Task: estimate the r2SCAN result for β-nickel dihydroxide.
Answer: cell volume V (Z = 1) 38.40 Å³

Q: What does PBEsol give for YIn₂AlN₄ (Cmmm)?
A: The cell volume V (Z = 2) is 190.6 Å³ and the volume per atom is 11.91 Å³.

Task: estimate the r2SCAN+rVV10 result for PbC₄NH₅S₂ (P1̄).
Answer: cell volume V (26 atoms) 318.8 Å³

Q: What does PET-MAD-S 1.6+D3(BJ) (machine-learned potential) give for 2H-copper indium oxide?
A: The cell volume V is 108.0 Å³ and the number of formula units Z is 2.

Task: estimate the PBE result for Lu₃Ir₇B₂ (R3̄m).
Answer: cell volume V (hexagonal axes, 36 atoms) 561.6 Å³

Q: What does r2SCAN+rVV10 give for Sn14GeC (F-43m)?
A: The cell volume V (64 atoms) is 1998 Å³.

Task: estimate the PET-OMat-S (machine-learned potential) result for InAlP₂ (P3m1).
Answer: cell volume V 94.00 Å³, number of formula units Z 1 and volume per atom 23.50 Å³

Task: estimate the rev-vdW-DF2 result for Hf₂ZrTiSe₈ (P3̄m1).
Answer: cell volume V (12 atoms) 290.4 Å³

Task: estimate the PBEsol result for Pd (Fm-3m).
Answer: cell volume V (4 atoms) 58.15 Å³

Q: What does PBE give for Al₃N₂Sb (P3m1)?
A: The cell volume V (Z = 1) is 94.30 Å³.

Q: What does vdW-DF3-opt2 give for Sc2O2Se (P-3m1)?
A: The cell volume V is 71.15 Å³ and the number of formula units Z is 1.

Q: What does r2SCAN+rVV10 give for Sr₂ZnBiN (P2₁/m)?
A: The cell volume V (Z = 2) is 254.5 Å³.

Q: What does r2SCAN give for HoTa3O6 (P6322)?
A: The cell volume V (20 atoms) is 251.8 Å³.

Task: estimate the r2SCAN+rVV10 result for ThNi₃ (Pmma).
Answer: cell volume V 121.6 Å³ and number of formula units Z 2

Task: estimate the r2SCAN result for Fe6Pt3PdNi2 (P4/mmm).
Answer: cell volume V 156.4 Å³ and number of atoms in the cell 12

Q: What does r2SCAN+rVV10 give for TlPd2Se3 (P-3m1)?
A: The cell volume V (Z = 2) is 270.1 Å³ and the volume per atom is 22.51 Å³.

Q: What does PBE+D3 give for Cd2SeTe (C2)?
A: The cell volume V is 761.9 Å³, the number of formula units Z is 6 and the volume per atom is 31.74 Å³.

Q: What does HSE06+D3(BJ) give for Ti₂Sn₃S₄Se₆ (P3m1)?
A: The cell volume V (Z = 1) is 329.5 Å³ and the volume per atom is 21.97 Å³.

Q: What does PBE+U give for Li₃Mn₅Ag₄O₁₂ (C2/m)?
A: The cell volume V (48 atoms) is 582.7 Å³.

Task: estimate the PET-OMat-S (machine-learned potential) result for Al₄C₂Ge (R3m).
Answer: cell volume V (hexagonal axes, Z = 3) 304.0 Å³

Q: What does PBE+D3(BJ) give for AlBN₂ (Amm2)?
A: The cell volume V (24 atoms) is 278.4 Å³.

Q: What does r2SCAN give for LaZnPO (P4/nmm)?
A: The cell volume V (Z = 2) is 144.9 Å³.

Task: estimate the PET-OMat-S+D3(BJ) (machine-learned potential) result for LiMg₆GaO₈ (P4/mmm).
Answer: cell volume V 148.1 Å³ and number of atoms in the cell 16

Q: What does PBEsol give for HfTaNbSi₆ (P2)?
A: The cell volume V is 132.9 Å³ and the number of formula units Z is 1.